First-principles data

Compound & Symmetry & System & Theory & Result \\
\hline
ScMnPd6 & P4/mmm & - & r²SCAN & incompressibility 159 GPa \\
RbLiPu2Br8 & P2/m & - & r2SCAN+rVV10 & net magnetization 0.83 μ_B/atom \\
tetragonal lanthanum rhodium palladium phosphide LaRhPdP₂ & P4/nmm & - & r²SCAN & lanthanum 5d occupation number per atom 2.2; occupied La 5d band centre relative to E_F -3.05 eV; lanthanum 4f occupation number per atom 0.2; occupied La 4f band centre relative to E_F -2.09 eV; rhodium 4d occupation number per atom 8.2; occupied Rh 4d band centre relative to E_F -3.49 eV \\
orthorhombic cadmium zinc oxide CdZnO₂ & Pna2₁ & (010)-oriented surface & r²SCAN & surface energy 1.03 J m⁻² \\
triclinic Ba₂As₂O₇ & P1̄ & - & r²SCAN & G 21.3 GPa; E 55.1 GPa; Poisson's ratio (μ) 0.30; theoretical density 4.87 g/cm^3; inverse volume compressibility 41.2 GPa; universal anisotropy index A^U 2.4 \\
triclinic InSb₃S₂Te₄ & P1 & 2D form, 1 layer thick & vdW-DF & surface ionization energy 5.49 eV \\
monoclinic lanthanum yttrium silicide LaY₃Si₄ & Pm & ordering with Amm2 symmetry, 39% of pairs unlike & PBEsol & calculated band gap E_g 0.00 eV \\
monoclinic Ag₂HgSiTeSe₃ & Cm & neutral Vac_{Ag} & r2SCAN+rVV10 & vacancy-induced Δμ_tot 0.00 Bohr magnetons \\
rhombohedral Hf₅CN₄ & R3̄m & (101̄1)-oriented surface, outermost layer half a layer of Hf, subsurface N, Hf, N, Hf and C & r²SCAN & surface relaxation Δz of the outer Hf atoms (relative to the slab center, outward positive) -0.23 angstrom \\
monoclinic potassium thallium iron bromide KTlFeBr₅ & C2/c & - & r2SCAN+U+rVV10 & energy above the convex hull 77 meV atom⁻¹; theoretical density 4.25 g/cm^3; energy of formation including the spin-orbit interaction -0.997 eV per atom \\
hexagonal Er-Ag-Sn compound ErAgSn & P6₃mc & - & r²SCAN & Er 5d partial density of states at the Fermi level per eV per Er atom 0.23; Ag 4d partial density of states at the Fermi level per eV per Ag atom 0.026; Sn 5s partial density of states at the Fermi level per eV per Sn atom 0.003; Sn 5p partial density of states at the Fermi level per eV per Sn atom 0.077 \\
tetragonal yttrium nickel gallium germanide Y₂Ni₃GaGe₄ & P4̄m2 & - & r²SCAN & volume-normalised absorption cross-section of a small spherical particle in water over 400–700 nm 15 μm²/μm³; volume-normalised absorption cross-section of a small spherical particle in water over 700–1350 nm 7.0 μm²/μm³ \\
tetragonal Nb-Ir-Al compound Nb₄Ir₅Al & P4/mmm & - & r²SCAN & elastic stiffness C11 452 GPa; elastic stiffness C12 151 GPa; elastic stiffness C13 199 GPa; elastic stiffness C33 445 GPa; elastic stiffness C44 141 GPa; elastic stiffness C66 76.0 GPa \\
cubic ZnSe (110)/cubic GaP (110) junction & - & - & r2SCAN+rVV10 with dielectric-dependent hybrid r2SCAN band edges & valence band discontinuity ΔE_v (positive if higher in ZnSe) -0.66 eV \\
orthorhombic neodymium tantalum oxide Nd₃TaO₇ & Cmcm & - & r²SCAN & VB1–VB2 splitting 0.03 eV \\
hexagonal tungsten sulfide WS₂ & P6̄m2 & F_{S}, 2h position, fractional coordinates 1/3, 2/3, 0.08, in the growth environment where the defect forms most easily & r2SCAN+rVV10 with HSE06 band edges & ΔE_f(q = +1) with the Fermi energy at the VBM 1.07 eV; ΔE_f(q = 0) with the Fermi energy at the VBM 1.83 eV; ΔE_f(q = -1) with the Fermi energy at the VBM 3.24 eV \\